DFT results

| Compound | Symmetry | Theory | Result |
|---|---|---|---|
| Pb7S6Se2Sn | C2/m | HSE06 | volume of the conventional unit cell (Z = 2) 863.5 Å³; volume per atom 26.98 Å³ |
| tantalum pentoxide | Cmmm | CHGNet 0.3.0 (machine-learned potential) | volume of the conventional unit cell 198.0 Å³; number of atoms in the cell 14; volume per atom 14.14 Å³ |
| ordered Sn1.5Ge0.5C | P3m1 | PBE | volume of the conventional unit cell 122.6 Å³; number of atoms in the cell 6 |
| arsenic pentachloride | Pmmn | rev-vdW-DF2 | volume of the conventional unit cell 334.6 Å³; number of atoms in the cell 12 |
| Au3Si | P6_3/mmc | r2SCAN+SOC | volume of the conventional unit cell 138.1 Å³; number of atoms in the cell 8 |
| Al2LaSiSn | P3m1 | LDA | volume of the conventional unit cell 116.8 Å³; number of formula units Z 1 |
| schiavinatoite (BNbO4) | - | PET-MAD-S 1.6 (machine-learned potential) | volume of the conventional unit cell (24 atoms) 212.7 Å³ |
| Hf2Zr4AgAu | P4/mmm | PBEsol | volume of the conventional unit cell (8 atoms) 164.7 Å³ |
| MgPdTe | F-43m | r2SCAN | volume of the conventional unit cell (Z = 4) 257.4 Å³ |
| PbSi7 | R3m | r2SCAN | volume of the conventional unit cell (hexagonal axes, 24 atoms) 532.0 Å³ |
| AlGaIn2Se6 | P-6m2 | TPSS | volume of the conventional unit cell 250.6 Å³; number of formula units Z 1 |
| ordered Cs1.5K1.5Bi | P3m1 | HSE06 | volume of the conventional unit cell (8 atoms) 417.4 Å³ |